Simulation summary

- trigonal GeO6TaY in #149, (0001) in-plane biaxial strain of -3%, no out-of-plane cell relaxation: DFT-HSE06 calculated smallest direct gap 5.665 eV, median optical excitation energy 11.45 eV
- tetragonal CaF (calcium monofluoride) in #129: r²SCAN+rVV10 interband part of Im ε(ω) at a photon energy of 0.5 eV 0.11, interband part of Im ε(ω) at a photon energy of 0.75 eV 0.18, interband part of Im ε(ω) at a photon energy of 1 eV 0.24, interband part of Im ε(ω) at a photon energy of 1.25 eV 0.27, interband part of Im ε(ω) at a photon energy of 1.5 eV 0.30, interband part of Im ε(ω) at a photon energy of 2 eV 0.47
- monoclinic GeO5Sn3 in #4, gallium dopant on a germanium site (GaGe): the study of a defect (r²SCAN, against HSE06's band edges, with one trapped carrier's self-interaction removed) defect formation energy for a midgap Fermi level, minimized over the allowed atomic chemical potentials -0.16 eV
- orthorhombic H6Li2Ru in #71: r²SCAN shifted to the HSE06 gap calculated energy difference ΔE (absorption onset minus band gap) 0.77 eV, energy at which direct absorption first reaches 10 per micrometre 3.01 eV, α_direct at λ = 589 nm 0.00 per μm, theoretical maximum power conversion efficiency of a 0.5 μm thick solar cell from direct absorption 4.0 %